Simulation summary

| Compound | Space group | experimental value | Functional | Phonon contribution to the entropy (T = 50 K) [J/(mol K)] | Phonon contribution to the entropy (T = 100 K) [J/(mol K)] | Phonon contribution to the entropy (T = 200 K) [J/(mol K)] | Phonon contribution to the entropy (T = 298 K) [J/(mol K)] | Phonon contribution to the entropy (T = 600 K) [J/(mol K)] | Phonon contribution to the entropy (T = 1000 K) [J/(mol K)] |
|---|---|---|---|---|---|---|---|---|---|
| olivine MnLiAsO4 | - | - | r2SCAN+U | 7.7 | 33.6 | 91.0 | 138.6 | 242.2 | 326.2 |
| 2H-WS2 | P6_3/mmc, No. 194 | standard entropy 64.9 J/(mol K) (C7, 298.15 K) | r2SCAN+rVV10 | 4.5 | 16.2 | 43.5 | 66.9 | 114.3 | 151.5 |
| V2Co2BaO8 | I4_1/acd, No. 142 | - | r2SCAN+U | 18 | 68 | 176 | 265 | 458 | 614 |
| MgSi23 | Pm-3n, No. 223 | - | r²SCAN | 26 | 115 | 322 | 499 | 874 | 1169 |
| Sn2Ca6NH | Fm-3m, No. 225 | - | r²SCAN | 33 | 106 | 223 | 305 | 466 | 590 |
| VBaO3 | P1, No. 1 | - | r2SCAN+U | 8.5 | 29.5 | 73.0 | 109.5 | 186.5 | 248.0 |
| AlGa2BiSe6 | C2/c, No. 15 | - | r2SCAN+rVV10 | 67 | 158 | 294 | 385 | 553 | 679 |
| PBr5 | Pbcm, No. 57 | - | r2SCAN+rVV10 | 59.4 | 123.0 | 205.8 | 259.8 | 360.0 | 435.6 |
| BiAuSrBa | F-43m, No. 216 | - | r2SCAN+rVV10 | 61.6 | 118.8 | 184.8 | 224.0 | 293.2 | 344.0 |
| NiBa2N2 | I4/mmm, No. 139 | - | r²SCAN | 21.0 | 61.5 | 122.5 | 164.0 | 244.5 | 306.5 |
| MnEuSbF | P4/nmm, No. 129 | - | r²SCAN | 20.4 | 56.4 | 112.4 | 149.2 | 217.2 | 267.6 |
| SrGeWO6 | P312, No. 149 | - | r²SCAN | 18.9 | 53.1 | 122.4 | 181.8 | 314.1 | 423.0 |
| Sr2Cu2ZrSe5 | C2/m | - | r²SCAN | 59 | 162 | 309 | 403 | 574 | 701 |
| VCoAs | Pnma | - | r²SCAN | 3.0 | 17.4 | 51.0 | 76.8 | 126.3 | 163.8 |
| SnY2Se4 | C2/m, No. 12 | - | r2SCAN+rVV10 | 44.1 | 117.6 | 221.9 | 288.4 | 408.1 | 497.0 |
| AlFeCuO4 | P2_1, No. 4 | - | r2SCAN+U | 4.2 | 21.0 | 68.6 | 114.1 | 216.3 | 301.0 |